Calculated properties

SnCsI4 [Cmcm, #63] was studied in r2SCAN+rVV10, where its unit cell volume equals 1091 Å³, its number of formula units Z equals 4 and its volume per atom equals 45.46 Å³. AgHf [P4/nmm, #129] was studied in hybrid DFT (HSE06), where its conventional cell volume (4 atoms) equals 77.80 Å³. Within B3LYP, rocksalt rubidium chloride is found to have a volume of the conventional unit cell of 305.8 Å³, a number of formula units Z of 4 and a volume per atom of 38.22 Å³. Within r2SCAN+U+rVV10, crednerite MnCuO2 is found to have a cell volume V of 91.36 Å³ and a number of formula units Z of 2. NiTaSi [P-62m, #189] was studied in optB86b-vdW, where its unit cell volume equals 121.3 Å³, its number of formula units Z equals 3 and its volume per atom equals 13.47 Å³. wurtzite aluminium nitride was studied in SevenNet-l3i5 (machine-learned potential), where its conventional cell volume equals 42.51 Å³ and its number of atoms in the cell equals 4. Within r2SCAN+rVV10, Bi4In4Ba3 [Immm, #71] is found to have a conventional cell volume (Z = 2) of 773.7 Å³. Within DFT (r2SCAN), Ga4P3As [I-42m, #121] is found to have a unit cell volume of 333.1 Å³ and a number of formula units Z of 2. MgCu2SiO4 [C2/m, #12] was studied in vdW-DF, where its unit-cell volume (16 atoms) equals 174.0 Å³. SnLa2Br2 [P-3m1, #164] was studied in HSE06+D3(BJ), where its volume of the conventional unit cell equals 166.6 Å³ and its number of atoms in the cell equals 5. Ni5MgP2 [Immm, #71] was studied in DFT (r2SCAN), where its conventional cell volume (Z = 2) equals 193.3 Å³. TaTiSmO6 [Pna21, #33] was studied in DFT (r2SCAN), where its unit cell volume (Z = 4) equals 433.4 Å³ and its volume per atom equals 12.04 Å³. AlCoRu [Cmcm, #63] was studied in DFT (r2SCAN), where its cell volume V (Z = 4) equals 154.9 Å³. Within DFT (r2SCAN), RhKTe2 [R-3m, #166] is found to have a cell volume (hexagonal axes, Z = 3) of 338.0 Å³. Within PET-MAD-S 1.6+D3(BJ) (machine-learned potential), ordered InSe0.5S0.5 [Cm, #8] is found to have a cell volume V of 222.1 Å³, a number of atoms in the cell of 8 and a volume per atom of 27.77 Å³. Within rev-vdW-DF2, ScTe2 [C2/m] is found to have a cell volume (Z = 4) of 376.6 Å³ and a volume per atom of 31.38 Å³. Within DFT (PBEsol), ordered CdS0.75Te0.25 [R-3m, #166] is found to have a unit cell volume (hexagonal axes) of 513.3 Å³ and a number of atoms in the cell of 24. C11H10Br2O3 [P21, #4] was studied in r2SCAN+rVV10, where its cell volume (52 atoms) equals 531.4 Å³. cubic strontium titanium trioxide was studied in PBE+U, where its volume of the conventional unit cell (5 atoms) equals 61.16 Å³ and its volume per atom equals 12.23 Å³. Within DFT (PBE), Ta2HfPbSe8 [Cm, #8] is found to have a conventional cell volume of 712.6 Å³ and a number of formula units Z of 2. CsRb(NH2)2 [Pm] was studied in r2SCAN+rVV10, where its cell volume V equals 127.3 Å³ and its number of formula units Z equals 1. Within r2SCAN+D3(BJ)-ATM, Cs2MgI2Cl2 [I4/mmm] is found to have a conventional cell volume (14 atoms) of 512.4 Å³ and a volume per atom of 36.60 Å³. Within DFT (PBEsol), Sc4SiGe3O14 [P1, #1] is found to have a volume of the unit cell of 264.5 Å³ and a number of formula units Z of 1. Al2InNi3 [P4/mmm, #123] was studied in SCAN+rVV10, where its volume of the conventional unit cell equals 75.51 Å³ and its number of atoms in the cell equals 6. Within r2SCAN+rVV10, CaRa2Br6 [I4/m, #87] is found to have a unit-cell volume of 609.8 Å³, a number of formula units Z of 2 and a volume per atom of 33.88 Å³. Sn2BaCs2Te4 [C2/m, #12] was studied in MACE-MPA-0 (machine-learned potential), where its volume of the conventional unit cell (18 atoms) equals 799.2 Å³. Within vdW-DF-cx, Al2YLaS6 [R32, #155] is found to have a conventional cell volume (hexagonal axes, 30 atoms) of 596.0 Å³. Within HSE12s, Mg5Sr [P6/mmm, #191] is found to have a unit cell volume of 169.2 Å³ and a number of formula units Z of 1. TaTl3S4 [I-43m, #217] was studied in hybrid DFT (HSE06), where its unit cell volume equals 475.8 Å³, its number of formula units Z equals 2 and its volume per atom equals 29.74 Å³. cobalt disilicide [Pnma, #62] was studied in DFT (r2SCAN), where its unit cell volume (Z = 4) equals 142.7 Å³. ordered InAs0.5P0.5 [P3m1, #156] was studied in SevenNet-0 (machine-learned potential), where its unit-cell volume (4 atoms) equals 111.1 Å³. V4Se3S5 [Cm] was studied in vdW-DF2, where its unit cell volume equals 519.5 Å³ and its number of formula units Z equals 2.